DFT results

Compound & Space group & Functional & CIELAB lightness L* & CIELAB a* & b* & Chroma C* \\
\hline
Rh$_{2}$MnV & #123 & r2SCAN & 83 & -1 & -3 & 3 \\
CdPd$_{5}$P & #123 & r2SCAN & 81 & -1 & 1 & 1 \\
Zn$_{13}$Mo & #12 & r2SCAN & 81 & 1 & -2 & 2 \\
Ga$_{2}$IrRuY & #119 & r2SCAN & 76 & 0.00 & 6 & 6 \\
SnMg$_{7}$ & #139 & r2SCAN & 93 & 0.00 & 0.00 & 0.00 \\
SrCaLa2 & R3m & r2SCAN & 81 & 1 & 0.00 & 1 \\
Ga$_{3}$MgCa & #63 & r2SCAN & 75 & 7 & 0.00 & 7 \\
Zn$_{4}$Cu$_{3}$Pt$_{2}$ & #12 & r2SCAN & 86 & 4 & 14 & 15 \\
In$_{4}$Au$_{2}$Pd$_{3}$ & #12 & r2SCAN & 84 & 1 & 7 & 8 \\
MgScB & #166 & r2SCAN & 83 & -4 & 6 & 8 \\
CaYAg2 & P4/mmm & r2SCAN & 73 & -6 & 11 & 13 \\
Y3Pt4In7 & C2/m & r2SCAN & 81 & 1 & 8 & 8 \\
Zr5Pt & Cmmm & r2SCAN & 80 & 3 & 2 & 3 \\
Mo$_{3}$Ti$_{2}$Si$_{4}$ & #14 & r2SCAN & 74 & 2 & 1 & 2 \\
Ni$_{5}$MgSc$_{6}$ & #65 & r2SCAN & 66 & 3 & -7 & 7 \\
CsCl-type thorium monoselenide & - & r2SCAN & 71 & 7 & 17 & 18 \\
BaMoFeP2 & I-4m2 & r2SCAN & 70 & -1 & -2 & 2 \\
Pt$_{4}$Pd$_{3}$Rh & #71 & r2SCAN & 91 & 0.00 & 4 & 4 \\
Ga$_{4}$ZnSr$_{5}$ & #123 & r2SCAN & 82 & 2 & 0.00 & 2 \\
CoMgSc & #63 & r2SCAN & 81 & 0.00 & 3 & 4 \\
Ni$_{2}$USi$_{2}$ & #139 & r2SCAN & 75 & -1 & 12 & 12 \\
W2Cr3Si & R-3m & r2SCAN & 80 & 0.00 & 1 & 1 \\
GaAuCu$_{2}$ & #123 & r2SCAN & 86 & -2 & 10 & 10 \\
Ru$_{2}$LaCaSi$_{2}$ & #99 & r2SCAN & 76 & -1 & 11 & 11 \\